Within r²SCAN+rVV10, triclinic C9H10NO12Tb (space group P-1) is found to have an elastic modulus c45 of 3.4 GPa, an elastic modulus c46 of 1.0 GPa and an elastic modulus c56 of 6.9 GPa.
triclinic Hg2CdO2(SO4) (space group P-1) was studied in DFT (r2SCAN), where its elastic modulus c11 equals 180 GPa, its elastic modulus c12 equals 70.0 GPa, its elastic modulus c13 equals 41.9 GPa, its elastic modulus c22 equals 97.7 GPa, its elastic modulus c23 equals 36.3 GPa and its elastic modulus c33 equals 69.8 GPa.
Rb2Mg(H2P2O7)2·2H2O (space group P-1) was studied in DFT (r2SCAN), where its elastic modulus c44 equals 10.9 GPa, its elastic modulus c55 equals 7.8 GPa, its elastic modulus c66 equals 9.4 GPa, its elastic modulus c14 equals 0.1 GPa, its elastic modulus c15 equals 2.6 GPa and its elastic modulus c16 equals 6.7 GPa.
Within DFT (r2SCAN), tetragonal YNi2GeP (space group I4mm) is found to have an elastic modulus c11 of 246 GPa, an elastic modulus c12 of 66.4 GPa, an elastic modulus c13 of 107 GPa, an elastic modulus c33 of 224 GPa, an elastic modulus c44 of 89.3 GPa and an elastic modulus c66 of 58.1 GPa.
Within DFT (r2SCAN), monoclinic ZrTi2Ni4As4 (space group Pm) is found to have an elastic modulus c44 of 74.3 GPa, an elastic modulus c55 of 61.5 GPa, an elastic modulus c66 of 80.7 GPa, an elastic modulus c15 of -0.7 GPa, an elastic modulus c25 of 6.4 GPa and an elastic modulus c35 of 10.7 GPa.
tetragonal CaY2Au2 (space group P4/mbm) was studied in DFT (r2SCAN), where its elastic modulus c11 equals 76.1 GPa, its elastic modulus c12 equals 71.2 GPa, its elastic modulus c13 equals 58.8 GPa, its elastic modulus c33 equals 86.4 GPa, its elastic modulus c44 equals 22.7 GPa and its elastic modulus c66 equals 9.9 GPa.
triclinic CsH3P2O6 (space group P-1) was studied in DFT (r2SCAN), where its elastic modulus c45 equals 0.7 GPa, its elastic modulus c46 equals -1.0 GPa and its elastic modulus c56 equals 3.0 GPa.
Within DFT (r2SCAN), tetragonal BaCa2Ag3 (space group P4/mmm) is found to have an elastic modulus c11 of 50.9 GPa, an elastic modulus c12 of 24.7 GPa, an elastic modulus c13 of 27.5 GPa, an elastic modulus c33 of 55.8 GPa, an elastic modulus c44 of 16.7 GPa and an elastic modulus c66 of 19.5 GPa.
tetragonal BaCaMn2O5 (space group P4/mmm) was studied in r²SCAN+U, where its elastic modulus c11 equals 306 GPa, its elastic modulus c12 equals 144 GPa, its elastic modulus c13 equals 57.2 GPa, its elastic modulus c33 equals 186 GPa, its elastic modulus c44 equals 68.7 GPa and its elastic modulus c66 equals 145 GPa.
tetragonal Ca2ZnBiN (space group P4/mmm) was studied in DFT (r2SCAN), where its elastic modulus c11 equals 117 GPa, its elastic modulus c12 equals 18.2 GPa, its elastic modulus c13 equals 52.6 GPa, its elastic modulus c33 equals 127 GPa, its elastic modulus c44 equals 59.5 GPa and its elastic modulus c66 equals 39.3 GPa.
Sm3(BO3)S3 (space group P-1) was studied in DFT (r2SCAN), where its elastic modulus c24 equals -13.4 GPa, its elastic modulus c25 equals 7.6 GPa, its elastic modulus c26 equals 4.5 GPa, its elastic modulus c34 equals -1.3 GPa, its elastic modulus c35 equals 5.3 GPa and its elastic modulus c36 equals -3.4 GPa.
tetragonal Co5CuGa4 (space group P4/mmm) was studied in DFT (r2SCAN), where its elastic modulus c11 equals 232 GPa, its elastic modulus c12 equals 154 GPa, its elastic modulus c13 equals 141 GPa, its elastic modulus c33 equals 228 GPa, its elastic modulus c44 equals 119 GPa and its elastic modulus c66 equals 121 GPa.